Calculated properties

Formula, Space group, Case, Functional, Maximum power factor per unit relaxation time (PF/τ) at 300 K [×10¹⁰ W/(m K² s)], Maximum power factor per unit relaxation time (PF/τ) at 600 K [×10¹⁰ W/(m K² s)], Maximum power factor per unit relaxation time (PF/τ) at 900 K [×10¹⁰ W/(m K² s)]
Ca2MgSb2, Cmc2_1, hole transport, HSE06 + SOC, 2.6, 9.0, 17